Calculated properties

LaPt5Sn2 (Immm) / r²SCAN / electrons per atom (filled shells, Sn 5s): 1.4 / band centre from the Fermi level (filled shells, Sn 5s): -8.25 eV / electrons per atom (filled shells, Sn 5p): 2.6 / band centre from the Fermi level (filled shells, Sn 5p): -4.03 eV
Hf2ZrNi2Pd2As4 (Pm, monoclinic) / r²SCAN / electrons per atom (filled shells, Hf 5d): 3.1 / band centre from the Fermi level (filled shells, Hf 5d): -3.37 eV / electrons per atom (filled shells, Zr 4d): 3.1 / band centre from the Fermi level (filled shells, Zr 4d): -3.03 eV / electrons per atom (filled shells, Ni 3d): 8.9 / band centre from the Fermi level (filled shells, Ni 3d): -2.40 eV
Y2InAl (Amm2) / r²SCAN / electrons per atom (filled shells, Al 3p): 2.4 / band centre from the Fermi level (filled shells, Al 3p): -1.68 eV
VPd6Sb (P4/mmm) / r²SCAN / electrons per atom (filled shells, Sb 5p): 3.1 / band centre from the Fermi level (filled shells, Sb 5p): -4.88 eV
K4U3O8(AsO4)2 (P2_1/c, monoclinic) / r²SCAN / electrons per atom (filled shells, K 3p): 6.0 / band centre from the valence band top (filled shells, K 3p): -11.33 eV / electrons per atom (filled shells, U 6d): 1.7 / band centre from the valence band top (filled shells, U 6d): -3.29 eV / electrons per atom (filled shells, U 5f): 2.5 / band centre from the valence band top (filled shells, U 5f): -1.80 eV
Ba2AgGa3Ge4 (P-4m2, tetragonal) / r²SCAN / electrons per atom (filled shells, Ga 4p): 2.2 / band centre from the Fermi level (filled shells, Ga 4p): -4.21 eV / electrons per atom (filled shells, Ge 4s): 1.5 / band centre from the Fermi level (filled shells, Ge 4s): -8.43 eV / electrons per atom (filled shells, Ge 4p): 3.1 / band centre from the Fermi level (filled shells, Ge 4p): -3.00 eV
VAs2O7 (P2_1, monoclinic) / r2SCAN+U / electrons per atom (filled shells, V 3d): 2.9 / band centre from the valence band top (filled shells, V 3d): -3.37 eV / electrons per atom (filled shells, As 4s): 0.5 / band centre from the valence band top (filled shells, As 4s): -9.72 eV / electrons per atom (filled shells, As 4p): 1.2 / band centre from the valence band top (filled shells, As 4p): -5.79 eV
La2Ru5B4 (Fmmm, orthorhombic) / r²SCAN / electrons per atom (filled shells, La 5d): 2.0 / band centre from the Fermi level (filled shells, La 5d): -2.66 eV / electrons per atom (filled shells, La 4f): 0.2 / band centre from the Fermi level (filled shells, La 4f): -1.74 eV / electrons per atom (filled shells, Ru 4d): 7.2 / band centre from the Fermi level (filled shells, Ru 4d): -2.46 eV
YPd3Ga2 (P6_3/mmc, hexagonal) / r²SCAN / electrons per atom (filled shells, Ga 4p): 2.2 / band centre from the Fermi level (filled shells, Ga 4p): -3.30 eV
Na3YF7 (Cm, monoclinic) / r²SCAN / electrons per atom (filled shells, Y 4d): 1.0 / band centre from the Fermi level (filled shells, Y 4d): -2.48 eV / electrons per atom (filled shells, F 2p): 5.6 / band centre from the Fermi level (filled shells, F 2p): -1.83 eV
Mg2Zn3Ga2 (C2/m, monoclinic) / r²SCAN / electrons per atom (filled shells, Zn 3d): 10 / band centre from the Fermi level (filled shells, Zn 3d): -7.78 eV / electrons per atom (filled shells, Ga 4s): 1.5 / band centre from the Fermi level (filled shells, Ga 4s): -6.81 eV / electrons per atom (filled shells, Ga 4p): 3.4 / band centre from the Fermi level (filled shells, Ga 4p): -3.31 eV
AgPdTe (F-43m, cubic) / r²SCAN / electrons per atom (filled shells, Ag 4d): 9.9 / band centre from the Fermi level (filled shells, Ag 4d): -4.26 eV / electrons per atom (filled shells, Pd 4d): 9.4 / band centre from the Fermi level (filled shells, Pd 4d): -2.86 eV / electrons per atom (filled shells, Te 5s): 1.8 / band centre from the Fermi level (filled shells, Te 5s): -11.88 eV
Sc2MgIr4Al (P4/mmm, tetragonal) / r²SCAN / electrons per atom (filled shells, Sc 3d): 1.9 / band centre from the Fermi level (filled shells, Sc 3d): -2.74 eV / electrons per atom (filled shells, Ir 5d): 8.2 / band centre from the Fermi level (filled shells, Ir 5d): -2.57 eV / electrons per atom (filled shells, Al 3p): 2.3 / band centre from the Fermi level (filled shells, Al 3p): -3.81 eV
ScZrNi4In2 (P-6m2, hexagonal) / r²SCAN / electrons per atom (filled shells, In 5s): 1.2 / band centre from the Fermi level (filled shells, In 5s): -6.39 eV / electrons per atom (filled shells, In 5p): 2.5 / band centre from the Fermi level (filled shells, In 5p): -2.98 eV
C15H10Cl2O2 (P-1, triclinic) / r2SCAN+rVV10 / electrons per atom (filled shells, Cl 3p): 5.0 / band centre from the valence band top (filled shells, Cl 3p): -3.80 eV
Tl5I6 (C2/m) / r2SCAN+rVV10 / electrons per atom (filled shells, Tl 6s): 1.9 / band centre from the Fermi level (filled shells, Tl 6s): -4.20 eV / electrons per atom (filled shells, Tl 6p): 1.0 / electrons per atom (filled shells, I 5p): 5.2 / band centre from the Fermi level (filled shells, I 5p): -1.67 eV
Er2Mo2C3 (C2/m, monoclinic) / r²SCAN / electrons per atom (filled shells, Er 5d): 2.0 / electrons per atom (filled shells, Mo 4d): 5.0 / band centre from the Fermi level (filled shells, Mo 4d): -3.37 eV / electrons per atom (filled shells, C 2p): 3.2 / band centre from the Fermi level (filled shells, C 2p): -3.71 eV
Ti4Cu2Ga5 (P2/m) / r²SCAN / electrons per atom (filled shells, Ti 3d): 3.0 / band centre from the Fermi level (filled shells, Ti 3d): -1.61 eV / electrons per atom (filled shells, Cu 3d): 9.6 / band centre from the Fermi level (filled shells, Cu 3d): -3.55 eV / electrons per atom (filled shells, Ga 4s): 1.1 / band centre from the Fermi level (filled shells, Ga 4s): -6.72 eV
Sr6Rh2Pt (P-31m, trigonal) / r²SCAN / electrons per atom (filled shells, Rh 4d): 9.2 / band centre from the Fermi level (filled shells, Rh 4d): -1.39 eV / electrons per atom (filled shells, Pt 5d): 9.6 / band centre from the Fermi level (filled shells, Pt 5d): -2.69 eV
Sc2RuSnC (P4/mmm, tetragonal) / r²SCAN / electrons per atom (filled shells, Sc 3d): 1.9 / band centre from the Fermi level (filled shells, Sc 3d): -2.76 eV / electrons per atom (filled shells, Ru 4d): 7.1 / band centre from the Fermi level (filled shells, Ru 4d): -2.80 eV / electrons per atom (filled shells, Sn 5s): 1.4 / band centre from the Fermi level (filled shells, Sn 5s): -8.32 eV
La6Ge2NS (P2_1/c, monoclinic) / r2SCAN+rVV10 / electrons per atom (filled shells, La 5d): 1.9 / band centre from the Fermi level (filled shells, La 5d): -1.95 eV / electrons per atom (filled shells, La 4f): 0.2 / band centre from the Fermi level (filled shells, La 4f): -1.75 eV / electrons per atom (filled shells, Ge 4s): 1.4 / band centre from the Fermi level (filled shells, Ge 4s): -7.86 eV
KAl(BH4)4 (Fddd) / r²SCAN / electrons per atom (filled shells, K 3p): 6.0 / band centre from the valence band top (filled shells, K 3p): -10.90 eV / electrons per atom (filled shells, Al 3p): 1.3 / band centre from the valence band top (filled shells, Al 3p): -4.81 eV / electrons per atom (filled shells, B 2p): 2.8 / band centre from the valence band top (filled shells, B 2p): -1.10 eV
CaScZrPt2 (I-4m2, tetragonal) / r²SCAN / electrons per atom (filled shells, Sc 3d): 1.9 / band centre from the Fermi level (filled shells, Sc 3d): -2.21 eV / electrons per atom (filled shells, Zr 4d): 3.2 / band centre from the Fermi level (filled shells, Zr 4d): -2.33 eV / electrons per atom (filled shells, Pt 5d): 9.0 / band centre from the Fermi level (filled shells, Pt 5d): -3.92 eV